According to PET-OMAD-S (machine-learned potential), monoclinic In3AlPAs3 (Pm) has a unit cell volume (8 atoms) of 208.4 Å³.
According to PBEsol, trigonal Ta3Mo3Si2C4 (P3m1) has a volume of the unit cell (12 atoms) of 146.1 Å³.